Simulation summary

| Crystal | Symmetry | Theory | Result | experimental value |
|---|---|---|---|---|
| CsYCuBr6 | P1 | r2SCAN+rVV10 | energy above hull 57 meV/atom; cohesive energy 3.54 eV/atom; density 4.29 g/cm³ | - |
| cesium auride | Cmcm | r2SCAN meta-GGA | energy above hull 0.0 meV/atom; cohesive energy 2.42 eV/atom; density 6.83 g/cm³; formation energy with spin-orbit coupling -0.327 eV/atom | CsAu (CsCl type, Pm-3m): density 7.065 g/cm³ |
| Pb2MnPuO6 | C2/m | r2SCAN+U | energy above hull 123 meV/atom; density 9.40 g/cm³ | - |
| RbTlPbO3 | P21/m | r2SCAN meta-GGA | energy above hull 70 meV/atom; cohesive energy 3.45 eV/atom; density 7.16 g/cm³; formation energy with spin-orbit coupling -1.042 eV/atom | - |
| MgFeVMo3O14 | P2_1 | r2SCAN+U | energy above hull 16 meV/atom; density 3.62 g/cm³ | - |
| La2CrVS6 | P2_1/c | r2SCAN meta-GGA | energy above hull 19 meV/atom; cohesive energy 5.20 eV/atom; density 4.60 g/cm³ | - |
| Ba3Lu4O9 | R3 | r2SCAN meta-GGA | energy above hull 0.0 meV/atom; cohesive energy 6.55 eV/atom; density 8.07 g/cm³ | - |
| Yb2O2(SO4) | C2/c | r2SCAN meta-GGA | energy above hull 0.0 meV/atom; cohesive energy 5.34 eV/atom; density 7.72 g/cm³; formation energy with spin-orbit coupling -2.695 eV/atom | - |
| Cs3Sr2Br7 | I4/mmm | r2SCAN+rVV10 | energy above hull 41 meV/atom; cohesive energy 3.60 eV/atom; density 3.67 g/cm³ | - |
| Sr2TiO3F2 | P4/nmm | r2SCAN meta-GGA | energy above hull 75 meV/atom; cohesive energy 5.99 eV/atom; density 4.58 g/cm³ | - |
| Be3Mn4Si3O12S | P-43n | r2SCAN+U | energy above hull 0.0 meV/atom; density 3.23 g/cm³ | density 3.3 g/cm³ (helvite) |
| Mg2CrN3 | Cmc2_1 | r2SCAN meta-GGA | energy above hull 26 meV/atom; cohesive energy 4.40 eV/atom; density 3.38 g/cm³ | - |
| LiTlPbI4 | P2_1/m | r2SCAN+rVV10 | energy above hull 43 meV/atom; cohesive energy 2.71 eV/atom; density 5.88 g/cm³; formation energy with spin-orbit coupling -0.805 eV/atom | - |
| Ba4RhSbO8 | Cmmm | r2SCAN meta-GGA | energy above hull 0.0 meV/atom; cohesive energy 5.14 eV/atom; density 6.78 g/cm³; formation energy with spin-orbit coupling -2.364 eV/atom | - |
| Ba6TlSb2I3 | C2/m | r2SCAN+rVV10 | energy above hull 41 meV/atom; cohesive energy 3.58 eV/atom; density 5.06 g/cm³; formation energy with spin-orbit coupling -1.449 eV/atom | - |
| silicon dioxide | Imma | r2SCAN meta-GGA | energy above hull 21 meV/atom; cohesive energy 6.45 eV/atom; density 1.80 g/cm³ | SiO2 (amorphous, fused quartz glass): density 2.2 g/cm³ (293 K); SiO2 (phase not stated): cohesive energy 433 kcal/mol |
| K2MgCuH5 | Cmc2_1 | r2SCAN meta-GGA | energy above hull 74 meV/atom; cohesive energy 2.32 eV/atom; density 2.17 g/cm³ | - |
| GdYH2I4 | P-6m2 | r2SCAN+rVV10 | energy above hull 0.0 meV/atom; cohesive energy 3.78 eV/atom; density 5.85 g/cm³; formation energy with spin-orbit coupling -1.378 eV/atom | - |
| Rb2Sr(TeO3)2 | R-3m | r2SCAN meta-GGA | energy above hull 22 meV/atom; cohesive energy 4.08 eV/atom; density 4.46 g/cm³; formation energy with spin-orbit coupling -1.805 eV/atom | - |
| selenium oxydifluoride | P2_1 | r2SCAN+rVV10 | energy above hull 78 meV/atom; cohesive energy 3.22 eV/atom; density 4.08 g/cm³ | - |
| CsMg2Zn2P3 | Pmmm | r2SCAN meta-GGA | energy above hull 0.0 meV/atom; cohesive energy 2.79 eV/atom; density 3.62 g/cm³ | - |
| C18H28N4O2S2Si | P-1 | r2SCAN+rVV10 | energy above hull 172 meV/atom; cohesive energy 4.58 eV/atom; density 1.38 g/cm³ | - |
| Ga(NH3)3F3 | P2_1/c | r2SCAN+rVV10 | energy above hull 0.0 meV/atom; cohesive energy 3.68 eV/atom; density 2.41 g/cm³ | - |
| Hg2AsCl2 | C2/m | r2SCAN+rVV10 | energy above hull 0.0 meV/atom; cohesive energy 2.03 eV/atom; density 7.16 g/cm³; formation energy with spin-orbit coupling -0.600 eV/atom | - |